Simulation summary

Crystal  Space group  Functional  Result
TmMoO4F  #14  r2SCAN  G-modulus 44.8 GPa; modulus of elasticity 117 GPa; Poisson ratio (ν) 0.30; mass density 6.15 g/cm³; bulk modulus B 99.7 GPa; universal elastic anisotropy index 0.10
LiGe  #141  r2SCAN  G-modulus 29 GPa; modulus of elasticity 72 GPa
La2Pd2Al  #15  r2SCAN  G-modulus 25 GPa; modulus of elasticity 69 GPa
V3O4  #109  r2SCAN+U  G-modulus 62 GPa; modulus of elasticity 167 GPa
BaIn2Se2S2  Cccm  r2SCAN+rVV10  G-modulus 18.3 GPa; modulus of elasticity 46.4 GPa; Poisson ratio (ν) 0.27; mass density 4.73 g/cm³; bulk modulus B 31.8 GPa; universal elastic anisotropy index 0.42
Ca6Hg5Tl  #71  r2SCAN+rVV10  G-modulus 24 GPa; modulus of elasticity 61 GPa
Sr2RuIrSi2  P-4m2  r2SCAN  G-modulus 34.2 GPa; modulus of elasticity 79.3 GPa; Poisson ratio (ν) 0.16; mass density 5.87 g/cm³; bulk modulus B 22.8 GPa; universal elastic anisotropy index 4.7
FeRh5Ga4  #123  r2SCAN  G-modulus 82.1 GPa; modulus of elasticity 218 GPa; Poisson ratio (ν) 0.33; mass density 10.5 g/cm³; bulk modulus B 212 GPa; universal elastic anisotropy index 0.11